DFT results

Within r2SCAN+rVV10, K2Mn3S4 (C2/m) is found to have a magnetic moment of 0.00 μB/formula unit.
Within DFT-r2SCAN, N4TiZr3 (#166) is found to have a magnetic moment of 0.00 μB/formula unit.
As2O8PuTl (#12) was studied in DFT-r2SCAN, where its magnetic moment equals 3.0 μB/formula unit.
Within revPBE, CoPtW6 (#200) (remark: another spin order may be lower) is found to have a magnetic moment of 1.63 μB/formula unit.
Na2S2Sn (#60) was studied in r2SCAN+rVV10, where its magnetic moment equals 0.00 μB/formula unit.
Within DFT-r2SCAN, orthorhombic perovskite CaS3Zr is found to have a magnetic moment of 0.00 μB/formula unit.
Within DFT-r2SCAN, B2Fe4V9 (#65) is found to have a magnetic moment of 0.00 μB/formula unit.
Cu2O7Sr4 (#12) was studied in DFT-r2SCAN, where its magnetic moment equals 0.00 μB/formula unit.
Within r2SCAN+rVV10, CY2 electride (#166) is found to have a magnetic moment of 0.29 μB/formula unit.
TlAuS2 (Imma) was studied in DFT-HSE06, where its magnetic moment equals 0.00 μB/formula unit.
Within DFT-PBE, BaKP2Pt2 (#4) is found to have a magnetic moment of 0.00 μB/formula unit.
INdO (#129) was studied in DFT-PBE (remark: 4f moments left out), where its magnetic moment equals 0.00 μB/formula unit.
CuIn5S8 (F-43m) was studied in r2SCAN+rVV10, where its magnetic moment equals 0.00 μB/formula unit.
Al2BaMg2N4 (#8) was studied in r2SCANh, where its magnetic moment equals 0.00 μB/formula unit.
Within DFT-r2SCAN, CaIr4Mn3O12 (#204) (remark: another spin order may be lower) is found to have a magnetic moment of 11.0 μB/formula unit.
Within DFT-r2SCAN, Hf2Ga2N (P3) is found to have a magnetic moment of 0.00 μB/formula unit.
Within r2SCAN+rVV10, InLa3O6 (#36) is found to have a magnetic moment of 0.00 μB/formula unit.
GaMn (#166) was studied in DFT-r2SCAN, where its magnetic moment equals 0.00 μB/formula unit.
Within DFT-HSE06, GeSClF (Pna21) is found to have a magnetic moment of 0.00 μB/formula unit.
Within v2-sregTM, Co4Ni2Pd (#8) (remark: another spin order may be lower) is found to have a magnetic moment of 8.71 μB/formula unit.
LaMgNaO6Te (#4) was studied in DFT-r2SCAN, where its magnetic moment equals 0.00 μB/formula unit.
Within r2SCAN+rVV10, La3InGa2N6 (Cc) is found to have a magnetic moment of 0.00 μB/formula unit.
Cl6FeMn2 (#58) was studied in DFT-r2SCAN, where its magnetic moment equals 0.00 μB/formula unit.
Within r2SCAN+rVV10, RbAu (P63/mmc) is found to have a magnetic moment of 0.00 μB/formula unit.